DFT results

## Zr2SnSSe5 (P3m1, trigonal)
rVV10 results
conduction-band effective mass: 0.45 m₀

## Y4GaSi3 (Pmm2, orthorhombic)
DFT (r2SCAN) results
plasma energy: 3.29 eV
Fermi-surface rms average of v_F: 4.34 ×10⁵ m/s
electrical resistivity times electron MFP: 21.0 ×10⁻¹⁶ Ω m²
ω_p,min: 1.74 eV
maximum plasma energy ħω_p: 4.88 eV
product of bulk resistivity and mean free path (ρ_0λ) along the optimal axis: 9.62 ×10⁻¹⁶ Ω m²

## Ga2AlAs3 (P3m1, trigonal)
DFT (r2SCAN) results
remark: without LO-TO splitting
maximum zone-center phonon frequency (no LO-TO splitting): 383 cm⁻¹

## Sr3SeS2 (P-3m1, trigonal)
hybrid DFT (HSE06) results
lattice constant a: 4.321 Å
c: 10.60 Å
density ρ: 3.934 g cm⁻³
nearest-neighbor distance averaged over all atoms: 3.045 Å
mean S–neighbor distance (6 nearest neighbors): 3.034 Å

## tungstenite (WS2) (P6_3/mmc, hexagonal), Nb on the W site (Nb_{W})
r2SCAN+rVV10 with HSE06 band edges results
E(0/−) - E_VBM: 0.10 eV
E_CBM - E(0/−): 1.56 eV

## ZrAlSb2 (Amm2, orthorhombic)
DFT (r2SCAN) results
CIELAB lightness: 76
a* (CIELAB colour): 1
b*: -1
C* (CIELAB color): 2

## K2Ni2US4 (C2/m, monoclinic)
DFT (r2SCAN) results
Ni spin moment magnitude (with SOC): 0.76 Bohr magnetons
U spin moment magnitude (with SOC): 1.50 Bohr magnetons
net μ_spin (SOC): 0.09 μB per formula unit

## C11H19NO (P2_1, monoclinic)
hybrid DFT (HSE06) results
computed E_g (direct): 5.53 eV
computed band gap with SOC: 5.49 eV

## Cu2U3O8(CO3)2(OH)2·4H2O (P-1, triclinic)
r2SCAN+U+rVV10 results
saturation magnetisation μ_0M_s: 0.057 T

## Mg2IrBi (P4/mmm, tetragonal)
DFT (r2SCAN) results
Bi quadrupolar coupling magnitude: 256 MHz
max. NQR freq. (Bi): 42.7 MHz

## monoclinic InTaO4(010)/orthorhombic ScAlN2(010) [wurtzite (10-10)] interface
r2SCAN+rVV10 with HSE06 band edges results
valence band offset E_v(InTaO4) − E_v(ScAlN2): -2.51 eV
conduction band offset E_c(InTaO4) − E_c(ScAlN2): -1.36 eV

## Tl3TeO3F3 (R3m, rhombohedral)
DFT (r2SCAN) results
conduction-band effective mass: 0.83 m₀

## Ba5In4Te4S7 (Imm2, orthorhombic), T/K = 300
r2SCAN+rVV10 results
median speed of the phonons responsible for heat conduction along the easiest heat-flow direction: 1.1 km s⁻¹
κ-weighted median phonon lifetime for transport along the most conductive direction: 11 ps

## TaW6, thin (10-10)-oriented layer, ~10 Å slab cut parallel to {541} of the cubic parent structure, with Re occupying the outermost W sites
HISS results
density of states within about 0.2 eV of the Fermi energy: 0.386 states/eV per atom

## Ta2VMn (P4/mmm, tetragonal)
DFT (r2SCAN) results
Ta 5d partial density of states at the Fermi level per eV per Ta atom: 0.62
V 3d partial density of states at the Fermi level per eV per V atom: 1.52
Mn 3d partial density of states at the Fermi level per eV per Mn atom: 0.60

## Zr2V4Si3C3 (C2/c, monoclinic)
DFT (r2SCAN) results
NN V–C separation: 2.00 Å
NN Zr–C separation: 2.29 Å
shortest Si–Si distance: 2.60 Å